FeRuGa (P21/m); hybrid DFT (HSE06) (remark: another spin order may be lower); net moment: 3.69 μB/formula unit
YNiAl$_4$Ge$_2$ (R$\bar{3}$m); DFT (r2SCAN); magnetic moment: 0.00 μB/formula unit
La3SnO6 (R-3); DFT (r2SCAN); total magnetic moment per formula unit: 0.00 μB
RbGaO2 (Pbca); DFT (r2SCAN); magnetic moment per formula unit: 0.00 μB
Pb$_2$FeSbO$_6$ (C2); DFT (r2SCAN); magnetic moment: 0.00 μB per formula unit
Heusler Ni$_2$MnSn (Fm$\bar{3}$m); DFT (PBE); magnetic moment: 4.10 μB per formula unit
TlNiAlF$_6$ (P$\bar{3}$1c); DFT (r2SCAN) (remark: another spin order may be lower); net magnetic moment: 2.00 μB per formula unit
Zn$_2$Fe$_2$O$_5$ (P6$_3$/mmc); r2SCAN+U; total spin moment: 0.00 μB/formula unit
IrPTe (Pca21); DFT (r2SCAN); M$_{tot}$: 0.00 μB per formula unit
ThHTe (P4/nmm); DFT (r2SCAN); magnetic moment per formula unit: 0.00 μB
K$_4$MoO$_4$ (P$\bar{4}$2$_1$c); DFT (r2SCAN); total magnetic moment: 0.00 μB per formula unit
Ce4Pt3Au (Pmm2); DFT-LDA (remark: another spin order may be lower); magnetic moment per formula unit: 1.71 μB
ScMn$_5$ (F$\bar{4}$3m); DFT (r2SCAN) (remark: not the ground state; doubtful); magnetic moment per formula unit: 9.90 μB
K2HgTiO4 (Pnma); HSE06+D3; net magnetic moment: 0.00 μB/formula unit
La3Mg3HfTaO12 (P1); DFT (r2SCAN); total magnetic moment: 0.00 μB per formula unit
Li$_7$CdMn$_6$S$_7$Br$_7$ (P3); r2SCANh; total magnetic moment per formula unit: 0.00 μB
B36O5 (Cm); DFT (r2SCAN); total magnetic moment: 0.00 μB/formula unit
Pd$_2$SeS (P4$_2$/m); r2SCAN+rVV10; net moment per formula unit: 0.00 μB
Cr$_4$SiB$_4$ (P$\bar{4}$m2); DFT (PBE); net moment: 0.00 μB/formula unit
VSTe (P$\bar{6}$m2); HSE06+D3(BJ) (remark: another spin order may be lower); magnetic moment per formula unit: 1.21 μB
Co$_3$Al$_4$ (R3m); WC (remark: another spin order may be lower); total magnetic moment per formula unit: 3.01 μB
Cu7Au3 (C2/m); DFT (r2SCAN); total spin moment: 0.00 μB per formula unit
Na13Hg5 (I4/m); DFT (PBE); magnetic moment per formula unit: 0.00 μB
InAlGeS (I212121); DFT (r2SCAN); net moment: 0.00 μB/formula unit
RaIBr (P4/nmm); r2SCAN+rVV10; magnetic moment: 0.00 μB per formula unit
ZrF (R$\bar{3}$m); r2SCAN+rVV10; net moment per formula unit: 0.00 μB
YSc$_2$Hf (R3m); DFT (r2SCAN); total magnetic moment per formula unit: 0.00 μB
B$_2$S$_3$ (Imm2); DFT (r2SCAN); total magnetic moment per formula unit: 0.00 μB
Ba12Ir2Au5 (C2/m); DFT (r2SCAN); net moment per formula unit: 0.00 μB
AgCu$_3$I$_4$ (P$\bar{4}$3m); r2SCAN+rVV10; M$_{tot}$: 0.00 μB per formula unit
cubic Mn$_2$RuSn (F$\bar{4}$3m); DFT (r2SCAN); M$_{tot}$: 0.00 μB per formula unit
Ni$_9$InAl$_2$ (P4/mmm); DFT (r2SCAN); magnetic moment: 2.67 μB per formula unit